Compound & Space group & Functional & Remark & net magnetic moment per f.u. [Bohr magnetons] \\
\hline
Mn3CdSr8Ge8O4S24 & I-4, no. 82 & r²SCAN & the magnetic order is undecided & 5.00 \\
rhombohedral perovskite AlBiO3 & - & r²SCAN & - & 0.00 \\
Fe2BaO6 & P-31m, no. 162 & r2SCAN+U & - & 0.00 \\
RhIn2Ni4SbO12 & R3, no. 146 & r2SCAN+U & the magnetic order is undecided & 6.0 \\
Cu2GeO3 & Cmc21, no. 36 & PBEsol & - & 0.00 \\
VSiC2 & P3m1 & PBEsol & - & 0.23 \\
AuMnSc2C & P4/mmm, no. 123 & LDA & not the ground state; doubtful & 0.00 \\
Re4SSeTe6 & P3m1, no. 156 & rSCAN & doubtful; another spin order may be lower & 3.51 \\